Calculated properties

* orthorhombic ordered CsI0.75Cl0.25 (No. 65): r2SCAN+rVV10 cesium 5p occupation number per atom 6.0, normalized first moment of the occupied Cs 5p projected density of states about the VBM -6.91 eV, iodine 5p occupation number per atom 5.8, normalized first moment of the occupied I 5p projected density of states about the VBM -0.43 eV, chlorine 3p occupation number per atom 5.8, normalized first moment of the occupied Cl 3p projected density of states about the VBM -1.14 eV
* cubic HfAuCuZn (No. 216): r²SCAN min. optical phonon freq. at Γ (imag. as negative) 106.3 cm-1
* monoclinic NaLiGaI3 (No. 11): r2SCAN+rVV10 average volume of sodium atoms by Bader partitioning 11.2 Å^3, average volume of lithium atoms by Bader partitioning 4.0 Å^3, average volume of gallium atoms by Bader partitioning 24.9 Å^3, average volume of iodine atoms by Bader partitioning 53.9 Å^3
* rhombohedral PmAlH6 (No. 166): r²SCAN VB1–VB2 splitting 0.03 eV
* La7AgMn8O24 (Pm-3m): r2SCAN+U average volume of silver atoms by Bader partitioning 17.9 Å^3, average volume of lanthanum atoms by Bader partitioning 17.4 Å^3, average volume of manganese atoms by Bader partitioning 6.9 Å^3, average volume of oxygen atoms by Bader partitioning 11.3 Å^3
* tetragonal NbN (niobium(III) nitride) (No. 109): r²SCAN ΔE_hull 40 meV/atom, E_coh 6.91 eV/atom, crystallographic density D_x 8.17 g/cm³; vs lab value: NbN (NaCl type, Fm-3m): density 8.4 g/cm³; NbN (phase not stated): cohesive energy 7.51 eV per atom
* tetragonal Ga4As2BiP (No. 82), +1.6% equibiaxial strain in (110): HSE12s calculated smallest valence-to-conduction band gap at the same k-point 0.486 eV, strain-induced change in total energy 5.682 meV/atom, mean biaxial stress (tension positive) 2.316 GPa
* Hf2Ru3Si4 (C2/c): r²SCAN ρλ along the worst axis 69.6 ×10⁻¹⁶ Ω m²
* hexagonal Y2O2S (P-3m1), interstitial S: HSE (remark: further charges may be stable) ε(2-/0) − E_v 2.59 eV, E_c − ε(2-/0) 1.55 eV
* cubic RuTeSe (No. 198), (2 0 1) face: r2SCAN+rVV10 specific surface energy 1.5 J/m²
* Sn4S3Te (C2/m): r²SCAN crystallographic density D_x 5.498 g/cm³, average nearest-neighbor distance 2.862 Å, a-axis lattice constant 14.11 Å, b 4.207 Å, c 7.184 Å, cell angle beta (conventional cell) 98.42 deg
* tetragonal Sr2FeTcO6 (No. 87): r2SCAN+U density of states at the Fermi level 0.30 per eV per atom
* orthorhombic AcI2Cl (No. 63): r2SCAN+rVV10 nearest-neighbour Ac–Cl distance 2.89 Å, nearest-neighbour Ac–I distance 3.41 Å
* tetragonal VRh2Ga (No. 123), neutral gallium vacancy, 32-atom supercell, elemental reference states: MACE-MPA-0 (machine-learned potential) energy of formation 1.6 eV
* triclinic Ca2Cr3O8 (No. 2), at a temperature of 600 K: r2SCAN+U κ_L along a in a single 100 nm grain 4.4 W m⁻¹ K⁻¹, phonon thermal conductivity in the b direction inside one 100 nm grain 4.2 W m⁻¹ K⁻¹, lattice thermal conductivity along the c axis within a single 100 nm grain 3.3 W m⁻¹ K⁻¹
* tetragonal Sc4NiRu (No. 123): r²SCAN slope of ln(magnetic moment) vs. ln(volume) 3.52, bulk modulus −V(∂P/∂V) 78.8 GPa